Computed values

MnFe3 in #139
functional: r2SCAN
logarithmic volume derivative of the magnetic moment: 0.65
incompressibility K: 144 GPa

FeRuSi2 in #123
functional: r2SCAN
logarithmic volume derivative of the magnetic moment: 6.08
incompressibility K: 263 GPa

CeMn4Al8 in #139
functional: r2SCAN
logarithmic volume derivative of the magnetic moment: 1.40
incompressibility K: 88.9 GPa

Y3CoGa in #12
functional: r2SCAN
logarithmic volume derivative of the magnetic moment: 3.19
incompressibility K: 52.4 GPa

MnPt12In3 in #123
functional: r2SCAN
logarithmic volume derivative of the magnetic moment: 0.51
incompressibility K: 220 GPa

Mn2FeInN in #123
functional: r2SCAN
logarithmic volume derivative of the magnetic moment: 0.82
incompressibility K: 120 GPa

MnAgAl2 in #123
functional: r2SCAN
logarithmic volume derivative of the magnetic moment: 1.02
incompressibility K: 106 GPa

V3Ni4Pt in #139
functional: r2SCAN
logarithmic volume derivative of the magnetic moment: 5.67
incompressibility K: 227 GPa

Sc4Co3Zn in #123
functional: r2SCAN
logarithmic volume derivative of the magnetic moment: 1.73
incompressibility K: 92.6 GPa

C14 Laves phase NbFe2 in #194
functional: r2SCAN
logarithmic volume derivative of the magnetic moment: 1.29
incompressibility K: 172 GPa

AlTa4Te4Se4 in F-43m
functional: r²SCAN+rVV10
logarithmic volume derivative of the magnetic moment: 2.77
incompressibility K: 66.7 GPa

Ni2CoTi3(PO4)6 in #1
functional: r²SCAN+U
logarithmic volume derivative of the magnetic moment: 0.00
incompressibility K: 139 GPa

Ba3BiZr2O9 in #164
functional: r2SCAN
logarithmic volume derivative of the magnetic moment: 0.15
incompressibility K: 145 GPa

Y3Fe in #63
functional: r2SCAN
logarithmic volume derivative of the magnetic moment: 0.77
incompressibility K: 45.5 GPa

Sr2NiRh in #160
functional: r²SCAN+rVV10
logarithmic volume derivative of the magnetic moment: -1.58
incompressibility K: 25.5 GPa

TiVGe in #139
functional: r2SCAN
logarithmic volume derivative of the magnetic moment: 8.05
incompressibility K: 143 GPa